{"compound": "Cs4Cd2PbSn", "space_group": "Amm2", "system": "119Sn Mössbauer spectrum", "method": "DFT (r2SCAN)", "Sn Mössbauer isomer shift with respect to CaSnO3 or SnO2 [mm/s]": 2.09, "Sn quadrupole splitting [mm/s]": 0.45, "Sn-site Vzz [×10²¹ V/m²]": -4.96, "η of the EFG at Sn": 0.82}
{"compound": "SrLaCuS3", "space_group": "Pnma", "method": "DFT (r2SCAN)", "energy above the convex hull [meV/atom]": 0.0, "cohesive energy per atom [eV/atom]": 5.06, "ρ [g/cm3]": 4.77}
{"compound": "Ta5Fe4Ru", "space_group": "P4/mmm", "method": "DFT (r2SCAN)", "Ru-site Vzz [×10²¹ V/m²]": -0.80, "η of the EFG at Ru": 0.00, "magnitude of CQ(Ru) [MHz]": 8.89, "highest Ru NQR frequency [MHz]": 2.67}
{"compound": "Ba3Ge4P6", "space_group": "P21/m", "method": "DD-r2SCANH with spin-orbit coupling", "computed Eg [eV]": 1.23}